[r2SCAN+rVV10] Cd4TeSeS2 (I-42m): highest phonon frequency = 282 cm-1, highest longitudinal phonon frequency at gamma = 278 cm-1, mean phonon frequency = 142 cm-1, Debye temperature of the mean phonon frequency = 272 K, widest phonon gap = 43 cm-1, zero point energy = 26.3 meV/atom
[r²SCAN] type-d CuKF3: mean electron mass = 3.20 m_e
[r2SCAN+U] Mg2CrTa2O8 (P-1): electron density of states mass = 7.2 m_e, effective density of conduction states at 300 K = 4.9e+20 per cm³, distance to the next conduction band of its spin = 0.30 eV, hole density of states mass = 23 m_e, effective density of valence states at 300 K = 2.8e+21 per cm³, distance to the next valence band of its spin = 0.97 eV
[r²SCAN] AlGa7O12 (P-1): electron density of states mass = 0.28 m_e, effective density of conduction states at 300 K = 3.8e+18 per cm³, distance to the next conduction band = 2.89 eV, hole mass = 4.2 m_e, hole density of states mass = 6.3 m_e, effective density of valence states at 300 K = 4e+20 per cm³
[r2SCAN+rVV10] TcK2Br2Cl4 (C2/m): field gradient Vzz (K) = 0.25 ×10²¹ V/m², field gradient's asymmetry (K) = 0.29, quadrupole coupling size (K) = 0.367 MHz, highest NQR line (K) = 0.186 MHz, field gradient Vzz (Tc) = 2.76 ×10²¹ V/m², field gradient's asymmetry (Tc) = 0.03
[PBEsol+DMFT] VLiBeO4 (I-4): calculated band gap = 4.19 eV
[r2SCAN+rVV10] C6H10O2S (Pnma): mean Bader basin volume (C) = 9.9 Å³, mean Bader basin volume (H) = 6.3 Å³, mean Bader basin volume (O) = 18.4 Å³, mean Bader basin volume (S) = 7.5 Å³
[r²SCAN] ZnCuSb2 (P-3m1): unscreened plasma energy of free electrons = 8.03 eV, least unscreened plasma energy over polarisations = 7.87 eV, lowest plasmon = 15.19 eV, plasmonic quality −ε1/ε2 at 633 nm = 0.97, sunlight absorbed by an opaque piece = 23 %, daylight through a 10 nm film = 24 %
[GGA-PBEsol] Zn2SrCs2S4 (C2/m): mean electron mass = 0.28 m_e
[r2SCAN+rVV10] BaSeS2 (C2/c): volume = 27.7 Å³/atom
[r²SCAN] VTiNaS4 (Cm): shear modulus = 23.0 GPa, Young's modulus = 58.7 GPa, Poisson ratio = 0.27, density = 2.92 g/cm³, hydrostatic bulk modulus = 40.4 GPa, universal anisotropy index = 3.1
[r2SCAN with HSE06 band edges] ZnMgS2 (Pmc21), Fe dopant on a Mg site, in the growth that favours it most: formation energy with Fermi level in mid gap = 0.23 eV
[r²SCAN] Fe2ZrB2 (I4/mmm): field gradient Vzz (B) = -0.23 ×10²¹ V/m², field gradient's asymmetry (B) = 0.00, quadrupole coupling size (B) = 0.225 MHz, highest NQR line (B) = 0.112 MHz
[r2SCAN+rVV10] Sr3AuSn3Bi2 (P-62m): mean Bader basin volume (Sr) = 20.7 Å³, mean Bader basin volume (Au) = 27.8 Å³, mean Bader basin volume (Sn) = 32.5 Å³, mean Bader basin volume (Bi) = 43.4 Å³
[r²SCAN] InF2(100) slab (C2/c), terminated by half a plane of In, with F beneath: outer atoms move out from slab middle (In) = -0.28 Å
[HSE] MgTiAuPd (F-43m) (remark: doubtful: it includes the strain energy of another functional's geometry): energy of formation = -0.58 eV/atom
[r2SCAN and r2SCAN+rVV10] KLaGeSe4 (P21) (remark: signs depend on the cell's orientation): electrons' part of the Pockels coefficient (r22) = -2.42 pm/V, electrons' part of the Pockels coefficient (r32) = 0.82 pm/V, electrons' part of the Pockels coefficient (r52) = 0.06 pm/V, electrons' part of the Pockels coefficient (r12) = 0.56 pm/V, electrons' part of the Pockels coefficient (r61) = 0.56 pm/V, electrons' part of the Pockels coefficient (r43) = 0.62 pm/V
[r²SCAN] CoNi (C2/m): mean Bader basin volume (Co) = 10.5 Å³, mean Bader basin volume (Ni) = 10.7 Å³
[r²SCAN] Lu2CaO4 (Pnma): energy above hull = 32 meV/atom, cohesive energy = 6.80 eV/atom, density = 8.20 g/cm³; vs expt.: density = 8.09 g/cm³ (CaFe2O4 type, single crystal, X-ray diffraction)
[r²SCAN] Al2AuTi3 (P4/mmm): states at the Fermi level = 0.60 per eV per atom
[r²SCAN] Sr3GeO4 (P21/m): net moment = 0.00 μB/atom
[HSE] ZnNb2Sc (P4/mmm): lowest optical phonon at the zone centre (negative if imaginary) = 134.7 cm⁻¹
[r²SCAN] Pt3PdNi2 (P4/mmm): shear modulus = 91.8 GPa, Young's modulus = 243 GPa, Poisson ratio = 0.32, density = 16.2 g/cm³, hydrostatic bulk modulus = 230 GPa, universal anisotropy index = 0.51
[HSE] Sr2PbO4-type SnCd2O4: calculated smallest direct gap = 2.113 eV